DFT results

- HgCdAsBr (Pmma, orthorhombic): r²SCAN+D4 quadrupole resonance frequency of ⁷⁵As 22.1 MHz